Within r2SCAN, intrinsic part, bands filled at 300 K, HfBi (Pnma) (remark: without its moments) is found to have a r2SCAN spin Hall conductivity with spin polarization parallel to the spin current of 385 ħ/e S/cm and a spin-Hall conductivity (SHC) at the r²SCAN level of -445 ħ/e S/cm.